Co3 Ga1 Sc2 in R-3m, No. 166
functional: optPBE-vdW
lowest optical-branch frequency at the BZ center (negative for an imaginary mode): 86.76 1/cm

P3 Pb1 Sb1 Sn2 Zn1 in P1, No. 1, biaxial ε_∥ = -0.5%, (100) plane
functional: PET-OMAD-S (machine-learned potential)
lowest optical-branch frequency at the BZ center (negative for an imaginary mode): 50.06 1/cm

Hg2 Se1 Te2 Zn1 in Imm2, No. 44, -2.4% axial strain in the [100] direction
functional: PET-OMAD-S (machine-learned potential)
lowest optical-branch frequency at the BZ center (negative for an imaginary mode): 14.15 1/cm

rubidium dichloroiodide in R-3m, No. 166
functional: LDA
lowest optical-branch frequency at the BZ center (negative for an imaginary mode): 39.37 1/cm

HfTiMoNi in P4mm
functional: PET-OMat-S (machine-learned potential)
lowest optical-branch frequency at the BZ center (negative for an imaginary mode): 95.25 1/cm

As2 Cs1 Mg4 P1 in P4/mmm, No. 123, biaxial ε_∥ = +1%, (100) plane
functional: LDA
lowest optical-branch frequency at the BZ center (negative for an imaginary mode): 41.22 1/cm

In3NbTe2 in I4/mmm
functional: r²SCAN
lowest optical-branch frequency at the BZ center (negative for an imaginary mode): -75.19 1/cm

Hg4ZnS4Se in R3m
functional: MACE-MPA-0 (machine-learned potential)
lowest optical-branch frequency at the BZ center (negative for an imaginary mode): 20.44 1/cm

Hf1 O8 Pb1 Zr2 in I-42m, No. 121, 5 GPa
functional: r²SCAN
lowest optical-branch frequency at the BZ center (negative for an imaginary mode): 55.29 1/cm
average high-frequency dielectric constant: 5.386
zero-frequency electronic refractive index (directional average): 2.321
optical anisotropy Δn (n_e − n_o): -0.140

Ba1 O1 Te1 Zn1 in P63mc, No. 186
functional: r²SCAN
lowest optical-branch frequency at the BZ center (negative for an imaginary mode): 39.12 1/cm
average high-frequency dielectric constant: 5.498
zero-frequency electronic refractive index (directional average): 2.345
optical anisotropy Δn (n_e − n_o): -0.312

Cl1 F3 Pd1 Rb2 in Amm2, No. 38, sheared by +2.25% between the [001] and [010] axes
functional: SevenNet-l3i5 (machine-learned potential)
lowest optical-branch frequency at the BZ center (negative for an imaginary mode): 54.17 1/cm

Al2 Mn1 Ni3 in P4/mmm, No. 123
functional: PBEsol
lowest optical-branch frequency at the BZ center (negative for an imaginary mode): 140.8 1/cm